Calculated properties

* SrZr(PO4)2 (P-3m1): HSE calculated band gap 5.4 eV
* Ba2PbO4(001) [I4/mmm] with an Ir(100) [Fm-3m] overlayer: r2SCAN+rVV10 with HSE06 band edges (remark: this method failed a lab check: a barrier's change between two metals on one substrate) electron barrier -0.216 eV, hole barrier 2.63 eV
* ordered Mg0.75Cd0.25S (No. 215): GW (G0W0 from r2SCAN) calculated band gap 4.5 eV
* InGa3N4 (Pmn21): HSE formation energy -0.4 eV/atom
* BiMnO(PO4) (No. 14): r2SCAN+U (remark: without LO-TO splitting) highest zone-center phonon 1101 cm-1
* P42/mnm MoO2(101) on R-3 CaPdF6(01-12): r2SCAN+rVV10 shortest distance across 1.85 Å, interface dipole -3.57 eV
* TlPbAcBr6 (No. 102): r2SCAN+rVV10 mean Bader charge (Tl) 0.71 e, mean Bader charge (Pb) 1.24 e, mean Bader charge (Ac) 2.18 e, mean Bader charge (Br) -0.69 e
* ScZr2Sb (Cmcm): r²SCAN permittivity at 633 nm (ε1) 2.0, permittivity at 633 nm (ε2) 15
* tetragonal KMnF3 (No. 140): r2SCAN+U shifted to the HSE06 gap onset of direct absorption at 1 per μm 6.31 eV, calculated onset above band gap 1.10 eV, onset of direct absorption at 10 per μm 6.88 eV, direct absorption at 589 nm 0.00 per μm, efficiency of an ideal solar cell 0.5 μm thick by direct absorption 0.0 %
* Nb3W4Mo4, (100)-cut slab, ~14 Å thick, indexed on the ordered crystal's axes, outermost W replaced by Ta: DFT-LDA density of states within about 0.2 eV of the Fermi level 0.756 states/eV per atom
* LiWOF4 (No. 85): r2SCAN+U (remark: the magnetic order is undecided) largest atomic moment 0.37 μB, magnetisation 0.00 T, lead of parallel spins over the best other order 0.0 meV per magnetic atom
* wolframite-type ZnWO4: vdW-DF3-opt2 formation energy -2.1 eV/atom [lab value: formation enthalpy -293 kcal/mol (298 K)]